Computed values

| compound | space group | theory | remark | result |
|---|---|---|---|---|
| AlSiCN | P3m1, No. 156 | r2SCAN meta-GGA | - | net moment per formula unit 0.00 μB |
| LiTiOsSi | F-43m | GGA-PBE | - | magnetic moment 0.00 μB per formula unit |
| Li$_3$MnHP$_2$O$_8$ | P2$_1$, No. 4 | r²SCAN+U | - | total magnetic moment per formula unit 0.00 μB |
| tetragonal scheelite VBiO$_4$ | - | r²SCAN+rVV10 | - | magnetic moment per formula unit 0.00 μB |
| antiperovskite Sr3SbN | Pm-3m | r²SCAN+rVV10 | - | magnetic moment per formula unit 0.00 μB |
| PtPd$_2$AgS$_4$ | P4$_2$/m, No. 84 | r2SCAN meta-GGA | - | net magnetic moment 0.00 μB per formula unit |
| Mg2InIrTeO8 | C2 | r2SCAN meta-GGA | - | net magnetic moment 0.00 μB per formula unit |
| AlSe | R$\bar{3}$m, No. 166 | HSE06+D3 | - | total spin moment 0.00 μB/formula unit |
| Zn$_2$Co$_3$Hf | P4/mmm, No. 123 | HSE06 hybrid DFT | doubtful: the cell isn't fully relaxed; another spin order may be lower | net moment per formula unit 4.42 μB |
| KNaEuNbO5 | P4/nmm | r2SCAN meta-GGA | the magnetic order is undecided | net magnetic moment 6.00 μB/formula unit |
| InW$_2$ | P$\bar{3}$m1, No. 164 | r2SCAN meta-GGA | - | total spin moment 0.00 μB per formula unit |
| PbSb2O6 | P-31m | r2SCAN meta-GGA | - | magnetic moment 0.00 μB/formula unit |
| TaSeS | Pnma | r²SCAN+rVV10 | - | magnetic moment 0.00 μB per formula unit |
| VMgAc$_2$O$_6$ | R$\bar{3}$, No. 148 | r²SCAN+U | - | magnetic moment 1.0 μB/formula unit |
| TlSr2FeO5 | Cmc21 | r²SCAN+U | - | magnetic moment 0.00 μB per formula unit |
| TiMgLaN$_3$ | Pnma, No. 62 | r2SCAN meta-GGA | - | magnetic moment 0.00 μB/formula unit |